DFT results

According to PET-MAD-S 1.6+D3(BJ) (machine-learned potential), InGaAt6 [C2] has a volume of the unit cell of 620.8 Å³ and a number of formula units Z of 2.
At the PET-OMat-S (machine-learned potential) level, Hf3Ni [Cmcm, No. 63] shows a volume of the unit cell of 308.0 Å³ and a number of formula units Z of 4.
According to BEEF-vdW, gamma TiAl has a volume of the unit cell of 32.33 Å³ and a number of formula units Z of 1.
According to r2SCAN, FePdRhGe [F-43m, No. 216] has a volume of the unit cell (16 atoms) of 222.6 Å³.
At the PET-OMat-S (machine-learned potential) level, ZrHfH2 [Pmm2] shows a volume of the unit cell of 153.4 Å³ and a number of formula units Z of 3.
According to r2SCAN+rVV10, Mn3As2 [P-3m1] has a volume of the unit cell (Z = 1) of 91.40 Å³ and a volume per atom of 18.28 Å³.
According to HSE06, Hf2Zr2Al3 [P6/mmm, No. 191] has a volume of the unit cell (7 atoms) of 136.7 Å³.
According to r2SCAN, MgAlGeN3 [P61, No. 169] has a volume of the unit cell (36 atoms) of 404.6 Å³ and a volume per atom of 11.24 Å³.
At the r2SCAN level, Ba2CaIr4Ge4 [Cmcm, No. 63] shows a volume of the unit cell (Z = 4) of 953.5 Å³.
At the PBEsol level, YH2S2Cl [P21/m, No. 11] shows a volume of the unit cell (12 atoms) of 215.2 Å³.
According to PBE, Cu2InGaO4 [P-3m1] has a volume of the unit cell (8 atoms) of 103.8 Å³.
At the WC level, Ag [Fm-3m, No. 225] shows a volume of the unit cell (4 atoms) of 66.99 Å³.
At the LDA level, Y3Sc2Ga3N8 [Cm, No. 8] shows a volume of the unit cell of 391.5 Å³ and a number of formula units Z of 2.
At the PET-OMat-S (machine-learned potential) level, Ta4RuN5 [P-6m2, No. 187] shows a volume of the unit cell (Z = 1) of 108.8 Å³ and a volume per atom of 10.88 Å³.
According to PBE, ZnAl2O4 spinel [Fd-3m, No. 227] has a volume of the unit cell of 546.0 Å³ and a number of atoms in the cell of 56.
At the HSE06 level, BaScAuSe3 [P21/m, No. 11] shows a volume of the unit cell of 309.5 Å³ and a number of formula units Z of 2.
At the PBEsol level, ordered ZnS0.8Se0.2 [R3m, No. 160] shows a volume of the unit cell (hexagonal axes) of 596.4 Å³ and a number of atoms in the cell of 30.
According to SevenNet-0 (machine-learned potential), CdSr2IrO5 [Immm, No. 71] has a volume of the unit cell (18 atoms) of 269.7 Å³.
At the PBE level, AgZr2 [I4/mmm, No. 139] shows a volume of the unit cell (Z = 2) of 128.3 Å³ and a volume per atom of 21.38 Å³.
According to PET-OMAD-S+D3(BJ) (machine-learned potential), AlGaN2 [R-3m, No. 166] has a volume of the unit cell (hexagonal axes) of 104.2 Å³ and a number of formula units Z of 3.
According to HSE06, HfNiSn half-Heusler has a volume of the unit cell (Z = 4) of 224.0 Å³ and a volume per atom of 18.67 Å³.
At the r2SCAN+rVV10 level, TlHgAsS3 [Cmce] shows a volume of the unit cell (48 atoms) of 1203 Å³.
At the PBEsol level, TaNbN2 [Cm, No. 8] shows a volume of the unit cell of 170.4 Å³ and a number of formula units Z of 4.
According to optB88-vdW, PtS2 [P-3m1, No. 164] has a volume of the unit cell (3 atoms) of 56.44 Å³.